At the r2SCAN+rVV10 level, C18H10Cl2O2 (P-1) shows a n(Cl 3p) per atom summed over filled states of 5.1 and a normalized first moment of the occupied Cl 3p projected density of states about the VBM of -2.68 eV.
According to r2SCAN meta-GGA, Cu1 Pt3 Y2 (P6<sub>3</sub>/mmc) has a n(Y 4d) per atom summed over filled states of 2.1, an E<sub>F</sub>-referenced center of mass of the occupied Y 4d partial DOS of -3.04 eV, a n(Pt 5d) per atom summed over filled states of 9.0, an E<sub>F</sub>-referenced center of mass of the occupied Pt 5d partial DOS of -3.72 eV, a n(Cu 3d) per atom summed over filled states of 9.7 and an E<sub>F</sub>-referenced center of mass of the occupied Cu 3d partial DOS of -2.88 eV.
At the r2SCAN+rVV10 level, Bi1 Ga2 Se4 (P4/nnc) shows a n(Bi 6s) per atom summed over filled states of 1.9, a normalized first moment of the occupied Bi 6s projected density of states about the VBM of -9.83 eV, a n(Bi 6p) per atom summed over filled states of 2.5, a normalized first moment of the occupied Bi 6p projected density of states about the VBM of -2.39 eV, a n(Ga 4s) per atom summed over filled states of 1.0 and a normalized first moment of the occupied Ga 4s projected density of states about the VBM of -6.79 eV.
At the r2SCAN+rVV10 level, C24H32N10NiO10 (P-1) shows a n(N 2p) per atom summed over filled states of 3.6, a normalized first moment of the occupied N 2p projected density of states about the VBM of -5.42 eV, a n(H 1s) per atom summed over filled states of 0.6 and a normalized first moment of the occupied H 1s projected density of states about the VBM of -7.28 eV.
According to r2SCAN+rVV10, LaMg3Bi3 (P63/m) has a n(La 5d) per atom summed over filled states of 2.0, a n(La 4f) per atom summed over filled states of 0.2, a normalized first moment of the occupied La 4f projected density of states about the VBM of -1.19 eV, a n(Bi 6s) per atom summed over filled states of 1.8, a normalized first moment of the occupied Bi 6s projected density of states about the VBM of -10.57 eV and a n(Bi 6p) per atom summed over filled states of 4.5.
According to r2SCAN meta-GGA, Au4 Ga1 Mg3 (P4/mmm) has a n(Au 5d) per atom summed over filled states of 9.8, an E<sub>F</sub>-referenced center of mass of the occupied Au 5d partial DOS of -5.17 eV, a n(Ga 4s) per atom summed over filled states of 1.5, an E<sub>F</sub>-referenced center of mass of the occupied Ga 4s partial DOS of -6.54 eV, a n(Ga 4p) per atom summed over filled states of 2.9 and an E<sub>F</sub>-referenced center of mass of the occupied Ga 4p partial DOS of -3.99 eV.
According to r2SCAN+U, Ba2 Fe1 O6 Te1 (I4/mmm) has a n(Te 5p) per atom summed over filled states of 1.2, a normalized first moment of the occupied Te 5p projected density of states about the VBM of -6.66 eV, a n(O 2p) per atom summed over filled states of 5.2 and a normalized first moment of the occupied O 2p projected density of states about the VBM of -3.41 eV.
According to r2SCAN meta-GGA, Al3 C3 Mo4 Sc2 (C2/c) has a n(C 2p) per atom summed over filled states of 3.1 and an E<sub>F</sub>-referenced center of mass of the occupied C 2p partial DOS of -4.68 eV.